DFT results

* Ni₆CrV (#38): DFT-r2SCAN site moments (V) -0.31 μB, site moments (Cr) 2.52 μB
* BiCrO3 (Pnma): DFT-HSE06 calculated least direct gap 3.55 eV, density 8.90 g/cm³, energy above competing phases 43 meV/atom [experiment: BiCrO3 (perovskite, C2/c): density = 8.715 g/cm³ (from unit-cell volume)]
* InScBa₂Se₅ (#36): DFT-HSE06 calculated band gap 2.19 eV
* Ag₂CrO₆P (#12): r²SCAN + spin-orbit coupling orbital moments (spins along b, Ag) 0.004 μB, orbital moments (spins along b, Cr) -0.016 μB, orbital moments (spins along [−0.16 0 1], Ag) 0.004 μB, orbital moments (spins along [−0.16 0 1], Cr) -0.008 μB
* amorphous (SiO₂)₀.₉₂(SrO)₀.₀₈: r²SCAN+rVV10 (remark: a learned potential made the glass) harmonic heat capacity (100 K) 0.258 J/(g K), harmonic heat capacity (150 K) 0.396 J/(g K), harmonic heat capacity (200 K) 0.512 J/(g K), harmonic heat capacity (250 K) 0.609 J/(g K), harmonic heat capacity (300 K) 0.692 J/(g K), harmonic heat capacity (400 K) 0.817 J/(g K)
* CsN₃(112)/InP(100) heterostructure: r²SCAN+rVV10 with HSE06 band edges valence offset (film less substrate) -2.37 eV, conduction offset (film less substrate) 1.65 eV
* cuprite dicopper oxide, Cl–H complex (Cl_{O}–Hᵢ): DFT-HSE06 (remark: shallow levels aren't counted) highest stable charge 2 e, lowest stable charge -2 e
* CuHgSe₂O₆ (#14): vdW-DF3-opt2 formation energy -0.74 eV per atom
* HoAl₃(BO₃)₄ (holmium aluminium borate) (#155), missing Ho atom, growth conditions giving the lowest defect formation energy: r²SCAN with HSE06 band edges formation energy with Fermi level in mid gap 0.12 eV
* ordered AgGa₀.₅Al₁.₅ (#194): DFT-r2SCAN permittivity at 633 nm (ε1) -36, permittivity at 633 nm (ε2) 32
* GaAuMg (#189), (101̄1) surface: r²SCAN+rVV10 surface energy 1.04 J/m²
* GaBaGeH (#156), electron carriers: r²SCAN + spin-orbit coupling (remark: The undoped crystal's own electrons and holes change the coefficient by 10 μV/K or more up to 10¹⁸ per cm³ at 900 K, and the second set's often at heavier doping and lower temperature too. Those values hang on the gap, and on giving electrons and holes the same relaxation time. r2SCAN usually makes a gap too narrow. HSE06 gives these bands a gap of 0.81 eV) highest power factor over relaxation time (300 K) 16 ×10¹⁰ W/(m K² s), highest power factor over relaxation time (600 K) 43 ×10¹⁰ W/(m K² s), highest power factor over relaxation time (900 K) 73 ×10¹⁰ W/(m K² s)
* beta-potassium tetrahydroborate: PBE0 calculated band gap 8.17 eV
* Ca₂Ta₂O₇ (calcium pyrotantalate) (#2): DFT-r2SCAN formation energy -3.23 eV per atom
* Bi₂Ca₄Sb (#122): r²SCAN+rVV10 nearest neighbours (Ca–Sb) 3.18 Å, nearest neighbours (Ca–Bi) 3.21 Å
* Pd3Ga2S2 (R-3m): DFT-r2SCAN nearest neighbours (Pd–S) 2.32 Å, nearest neighbours (Ga–S) 2.65 Å, nearest neighbours (Pd–Ga) 2.70 Å
* Ag₂AsPSe₄ (#1): r²SCAN + spin-orbit coupling undoped Seebeck coefficient with scattering by density of states (900 K) -638 μV/K
* RuLuB₄ (#55): DFT-r2SCAN mean Bader basin volume (Lu) 12.0 Å³, mean Bader basin volume (Ru) 13.8 Å³, mean Bader basin volume (B) 8.3 Å³
* CuNiBa₂N (#123): DFT-r2SCAN bulk modulus 58 GPa
* PdIr₃Sr₂As₄ (#115): DFT-r2SCAN resistivity times mean free path along worst axis 59.6 ×10⁻¹⁶ Ω m²
* PtDyGe (#62): DFT-r2SCAN reflectance (450 nm) 38 %, reflectance (550 nm) 44 %, reflectance (633 nm) 44 %, reflectance (650 nm) 44 %
* Sn5Te6 (R-3m): r²SCAN+rVV10 colour CIELAB (L*) 85, colour CIELAB (a*) -4, colour CIELAB (C*) 6
* NaPrO2 (I41/amd), O vacancy, in the growth that favours it most: r²SCAN with HSE06 band edges (remark: further charges may be stable) formation energy with Fermi level in mid gap 0.35 eV
* PtRhSb₂ (#187), (101̄0) surface, slab: large: RPBE adsorption energy of H by RPBE -0.21 eV, adsorption energy of S by RPBE -0.18 eV, adsorption energy of H less that of S by RPBE -0.03 eV